Computed values

monoclinic Ti5Ta2Nb5 (C2/m) by DFT-r2SCAN => net spin moment 0.00 μB/atom
orthorhombic CoPdB2 (Pmc21), 1:1 superlattice by DFT-r2SCAN => V/N 9.1 Å³ per atom
tetragonal ScZnAl2 (P4/mmm) by DFT-r2SCAN => mean net atomic charge of Sc from Bader analysis 1.33 e, mean net atomic charge of Zn from Bader analysis -0.82 e, mean net atomic charge of Al from Bader analysis -0.25 e
orthorhombic ZnGa2S4 (Imma) by DFT-HSE06 => calculated minimum direct band gap 1.52 eV
K2CN2 (C2/m) by DFT-PBEsol => ε_s 7.0
Y2In (P63/mmc), -1.2% uniaxial strain along [1-100] by DFT-PBEsol => minimum optical phonon frequency ω_min at the Γ point (imaginary modes negative) 63.63 cm⁻¹
orthorhombic V2Ru2Ga (Cmcm) by optB86b-vdW => average DOS within approximately ±0.2 eV of the Fermi level 0.501 states/eV per atom
P63/mmc Cd(10-10) on P6322 CaTa4O11(10-12) by r2SCAN+rVV10 with HSE06 band edges (remark: this method failed a lab check: a barrier's change between two metals on one substrate) => Φ_Bn 1.10 eV, Φ_Bp 3.85 eV
tetragonal Ti2Cu3 (P4/nmm) by DFT-r2SCAN => Drude plasma energy ħΩ_p 3.02 eV, rms Fermi velocity ⟨v_F²⟩^(1/2) 4.00 ×10⁵ m/s, ρ_0 × λ 22.2 ×10⁻¹⁶ Ω m², smallest principal plasma frequency 1.67 eV, maximum Drude plasma frequency 3.50 eV, ρλ along the most favorable axis 16.5 ×10⁻¹⁶ Ω m²
orthorhombic Ca3IrN3 (Cmcm), temp. 300 K by DFT-r2SCAN => κ_L along a in a single 100 nm grain 3.3 W/(m·K), κ_L along b in a single 100 nm grain 3.2 W/(m·K), single-grain lattice thermal conductivity κ_l (c axis, 100 nm grain) 4.6 W/(m·K)
monoclinic Rb2BaNpS4 (P2/m) by r2SCAN+rVV10 => electron DOS effective mass 8.0 mₑ, conduction band effective density of states N_c at 300 K 5.7e+20 cm^-3, ΔE to next CB (same spin) 0.00 eV, energy of the opposite-spin conduction band minimum above the CBM 0.92 eV, effective hole mass 2.0 mₑ, valence band DOS mass 1.3 mₑ
Na2CeSbS4 (P2/m) by DFT-r2SCAN => S 3p orbital occupancy per atom 4.8, VBM-referenced center of mass of the occupied S 3p partial DOS -3.34 eV
monoclinic Ca8NiAu2 (C2/m) by DFT-r2SCAN => ε_2^inter(3 eV) 2.6, ε_2^inter(5 eV) 3.2
Y3RhPd2Sn3 (P-62m) by DFT-r2SCAN => zz component of the Y electric-field-gradient tensor in its principal axis system -0.56 ×10²¹ V/m², EFG asymmetry parameter η at the Y site 0.46, zz component of the Rh electric-field-gradient tensor in its principal axis system 9.50 ×10²¹ V/m², EFG asymmetry parameter η at the Rh site 0.00, zz component of the Pd electric-field-gradient tensor in its principal axis system 14.8 ×10²¹ V/m², EFG asymmetry parameter η at the Pd site 0.00
monoclinic TaMo2Te6 (C2/m) by r2SCAN+rVV10 => B_0 36 GPa
orthorhombic Zn3CrN4 (Pmn21) by r2SCAN shifted to the HSE06 gap => calculated energy difference ΔE (absorption onset minus band gap) 0.49 eV, lowest photon energy with direct absorption coefficient α_dir ≥ 10 μm⁻¹ 2.68 eV, coefficient of direct absorption for 589 nm light 0.00 per μm, ideal solar cell efficiency for a 0.5 μm thick absorber with direct absorption only 8.4 %
orthorhombic SrAuGa(121) (Imm2) by DFT-r2SCAN => surface energy γ 0.76 J/m²
scheelite SrWO4 (I41/a), electron carriers by r2SCAN+SOC => (S²σ/τ)_max at T = 300 K 9.6 ×10¹⁰ W/(m K² s), (S²σ/τ)_max at T = 600 K 18 ×10¹⁰ W/(m K² s), (S²σ/τ)_max at T = 900 K 19 ×10¹⁰ W/(m K² s)
hexagonal Sc5Si3(0001) contact on trigonal La2O3(01-11), lattice match 2 by r2SCAN+rVV10 with HSE06 band edges (remark: this method failed a lab check: a barrier's change between two metals on one substrate) => Φ_Bn 1.48 eV, Φ_Bp 3.79 eV
Al0.5Ga0.5As0.3125P0.6875/GaAs heterojunction grown on GaAs(001) by HSE06+SOC => conduction band discontinuity ΔE_c (positive if higher in the second layer) -0.037 eV, valence band discontinuity ΔE_v (positive if higher in the first layer) -0.484 eV, calculated energy gap of the first layer 1.825 eV, calculated energy gap of the second layer 1.304 eV
hexagonal Y6FeTe2 (P-62m) by r2SCAN+rVV10 => mean net atomic charge of Y from Bader analysis 1.10 e, mean net atomic charge of Fe from Bader analysis -2.94 e, mean net atomic charge of Te from Bader analysis -1.82 e
hexagonal TaRhGa (P63/mmc) by DFT-r2SCAN => crystal density 12.99 g/cm3, energy above the convex hull of competing phases 45 meV atom⁻¹, cohesive energy 5.97 eV per atom, total density of states (TDOS) at E_F 0.56 per eV per atom
orthorhombic Eu4AgAs (Cmmm) by HSE06+D3(BJ) => polycrystalline shear wave velocity 1.666 km s⁻¹, Debye temperature from elastic constants 174.0 K
monoclinic CaNbSi2O7 (C2), temp. 300 K by DFT-r2SCAN => upper cut-off frequency enclosing 50% of the integrated spectral thermal conductivity κ(ω) for 100 nm grains 110 cm⁻¹, upper cut-off frequency enclosing 90% of the integrated spectral thermal conductivity κ(ω) for 100 nm grains 365 cm⁻¹